Computed values

At the DFT (r2SCAN) level, ordered Si₂.₅Ge₁.₅C (space group R3m, no. 160) (under +4.5% shear between [112̄0] and [11̄00]) shows a calculated band gap E_g of 0.00 eV. According to hybrid DFT (HSE06), Ba₂AgBiO₆ (space group Fm3̄m, no. 225) has a calculated band gap E_g of 0.00 eV. At the HSE12s level, RhPt₈Al₂ (space group C2/m, no. 12) shows a calculated band gap E_g of 0.00 eV. According to hybrid DFT (HSE06), CaZnTeS (space group R3m, no. 160) has a calculated band gap E_g of 2.57 eV. According to hybrid DFT (HSE06), In2Ga5P7 (space group I-4m2) has a calculated band gap E_g of 2.10 eV. At the PBE0 level, Sc₂Se₃ (scandium(III) selenide) (space group Pnma, no. 62) shows a calculated band gap E_g of 1.58 eV. Experimentally, Sc2Se3 (Fddd) has a band gap of 2.13 eV. According to hybrid DFT (HSE06), Mg₃MnTe₄ (space group P4̄m2, no. 115) has a calculated band gap E_g of 3.34 eV. At the r2SCAN0 level, KTaO₃ (potassium tantalate) (space group Pm3̄m, no. 221) shows a calculated band gap E_g of 4.57 eV. Experiment gives it a band gap of 3.5 eV (n-type).